At the HISS level, the (100) surface of SrAu2ZnSn (I-4m2) (6.6 Å film) (remark: doubtful: it includes the strain energy of another functional's geometry) shows a surface energy of 0.82 J/m². According to r²SCAN, the (411) surface of Ba4ScNb3O12 (Im-3m) has a surface energy of 1.25 J/m².